{"compound": "monoclinic FeNiSbAs", "space_group": "P2_1/m", "method": "r2SCAN", "unit cell volume (8 atoms) [Å³]": 128.3, "volume per atom [Å³]": 16.04}
{"compound": "orthorhombic Fe3Pd3Pt2", "space_group": "Pmmm", "method": "SevenNet-0 (machine-learned potential)", "volume of the unit cell (Z = 1) [Å³]": 113.4}